First-principles data

Ag4Al [No. 87] | EAM (force field) (remark: doubtful: it relaxed to a cell whose proportions differ from the given one's by over 8%) | cell volume 174.7 Å³ | number of formula units Z 2
monoclinic caustic soda [No. 11] | PBE+D3(BJ) | unit cell volume 61.13 Å³ | number of formula units Z 2
Fe3Rh [No. 223] | GGA-PBE | unit-cell volume 102.7 Å³ | number of formula units Z 2
Y2ZrP3 [No. 69] | HISS | unit-cell volume (24 atoms) 501.6 Å³
GdNiAl4Ge2 [No. 166] | r²SCAN | volume of the conventional unit cell (hexagonal axes, 24 atoms) 446.4 Å³ | volume per atom 18.60 Å³
Hg2CoF6 [No. 58] | PBE+U | cell volume V (18 atoms) 281.0 Å³
discandium carbide (Sc2C) [No. 166] | r²SCAN | unit cell volume (hexagonal axes, 9 atoms) 159.7 Å³
Li2CoGaF7 [No. 74] | PBE+U | unit-cell volume (Z = 4) 530.6 Å³
Hf2TaC2Sb [No. 194] | r²SCAN | volume of the unit cell 180.7 Å³ | number of atoms in the cell 12
NaInF4 [No. 14] | r²SCAN | unit cell volume 172.0 Å³ | number of atoms in the cell 12
MgIn2 [No. 155] | vdW-DF-cx | volume of the conventional unit cell (hexagonal axes, Z = 6) 435.8 Å³
Nb2S9 [No. 15] | rev-vdW-DF2 | cell volume (Z = 4) 971.6 Å³
LiZn3Sc2S6 [No. 156] | r2SCAN+rVV10 | unit-cell volume 222.6 Å³ | number of atoms in the cell 12 | volume per atom 18.55 Å³
In2TiF6 [No. 12] | r²SCAN | cell volume V 315.2 Å³ | number of atoms in the cell 18 | volume per atom 17.51 Å³
YbZn5 [No. 191] | GGA-PBEsol | unit cell volume 97.98 Å³ | number of formula units Z 1
tungstyl chloride (WO2Cl2) [No. 9] | HSE06+D3 | cell volume (Z = 4) 404.2 Å³
BaSrSeTe [No. 160] | HSE | volume of the unit cell (hexagonal axes) 443.0 Å³ | number of formula units Z 3
CoMo11 [No. 71] | GGA-PBEsol | cell volume 359.9 Å³ | number of formula units Z 2 | volume per atom 15.00 Å³
NaLi4F5 [C2/m] | r²SCAN | volume of the unit cell 177.2 Å³ | number of formula units Z 2 | volume per atom 8.860 Å³
MnGe3Te4 [No. 160] | r2SCAN+rVV10 | cell volume V (hexagonal axes) 627.8 Å³ | number of formula units Z 3 | volume per atom 26.16 Å³
BiCmBr6 [No. 11] | r2SCAN+rVV10 | unit cell volume 471.4 Å³ | number of atoms in the cell 16
LuCuSn [No. 194] | r²SCAN | conventional cell volume 123.1 Å³ | number of formula units Z 2 | volume per atom 20.52 Å³
CuSn3O4 [I4mm] | r2SCAN+D3(BJ) | unit cell volume (Z = 2) 268.3 Å³ | volume per atom 16.77 Å³
ordered CdS0.25Te0.75 [No. 156] | GGA-PBEsol | unit cell volume 253.3 Å³ | number of atoms in the cell 8
Y3Te2Se2 [No. 12] | r²SCAN | unit cell volume (14 atoms) 416.8 Å³
MgZr5N6 [C2/m] | r²SCAN | volume of the unit cell (24 atoms) 283.2 Å³
Cs2KAlF6 [No. 166] | r²SCAN | unit-cell volume (hexagonal axes, 60 atoms) 1116 Å³ | volume per atom 18.60 Å³
In4P2AsSb [No. 8] | DFT-LDA | cell volume V 441.8 Å³ | number of formula units Z 2
boron monoselenide (BSe) [No. 194] | DFT-LDA | unit cell volume (4 atoms) 50.62 Å³
Cd2ZnTe3 [No. 156] | Stillinger-Weber (force field) | volume of the unit cell 191.7 Å³ | number of formula units Z 1
ZrReTe [No. 129] | r2SCAN+rVV10 | cell volume (Z = 2) 130.9 Å³ | volume per atom 21.81 Å³
TiNiP [No. 194] | DFT-LDA | volume of the conventional unit cell 75.16 Å³ | number of atoms in the cell 6 | volume per atom 12.53 Å³